{"formula": "MnNi2Ge2", "sg": "No. 63", "xc": "PET-MAD-S 1.6 (machine-learned potential)", "remark": "doubtful", "unit-cell volume (20 atoms) [Å³]": 270.7}
{"formula": "ErPtFeGe2", "sg": "P21/m", "xc": "DFT-PBE", "cell volume V (10 atoms) [Å³]": 174.5}
{"formula": "Hf3Ni7Si4", "sg": "No. 12", "xc": "DFT-r2SCAN", "volume of the unit cell [Å³]": 364.6, "number of atoms in the cell": 28}
{"formula": "Li2ZrCl6", "sg": "No. 148", "xc": "r2SCAN+D3(BJ)", "cell volume (hexagonal axes, 27 atoms) [Å³]": 603.7}
{"formula": "La7ScTi8Sb8O48", "sg": "No. 149", "xc": "DFT-HSE06", "volume of the conventional unit cell [Å³]": 955.4, "number of atoms in the cell": 72, "volume per atom [Å³]": 13.27}
{"formula": "Hg6S5Te", "sg": "No. 5", "xc": "DFT-r2SCAN", "volume of the conventional unit cell (Z = 2) [Å³]": 658.6, "volume per atom [Å³]": 27.44}
{"formula": "α-Ti", "sg": "No. 194", "xc": "DFT-PBE", "unit cell volume (2 atoms) [Å³]": 34.82}
{"formula": "CrHfCN", "sg": "No. 160", "xc": "DFT-PBE", "remark": "not the ground state", "unit cell volume (hexagonal axes) [Å³]": 127.9, "number of formula units Z": 3, "volume per atom [Å³]": 10.66}
{"formula": "wurtzite MgO", "sg": "P63mc", "xc": "DFT-PBEsol", "cell volume V (Z = 2) [Å³]": 47.33}
{"formula": "CaScHf3N5", "sg": "No. 12", "xc": "DFT-PBEsol", "unit cell volume [Å³]": 472.4, "number of atoms in the cell": 40, "volume per atom [Å³]": 11.81}
{"formula": "MoAg4", "sg": "No. 139", "xc": "PET-MAD-S 1.6 (machine-learned potential)", "cell volume V (Z = 2) [Å³]": 167.8}
{"formula": "NaAgSe", "sg": "No. 63", "xc": "DFT-HSE06", "cell volume [Å³]": 285.6, "number of formula units Z": 4}
{"formula": "Hf6CoSe2", "sg": "No. 189", "xc": "DFT-PBEsol", "volume of the conventional unit cell [Å³]": 164.1, "number of atoms in the cell": 9, "volume per atom [Å³]": 18.23}
{"formula": "MnCrS2", "sg": "No. 26", "xc": "r2SCAN+rVV10", "conventional cell volume (Z = 2) [Å³]": 161.4}
{"formula": "ordered Zn0.5Cd0.5Te", "sg": "No. 115", "xc": "DFT-r2SCAN", "cell volume (4 atoms) [Å³]": 127.1}
{"formula": "Pt3Si", "sg": "No. 140", "xc": "HSE12s", "unit cell volume [Å³]": 232.0, "number of formula units Z": 4}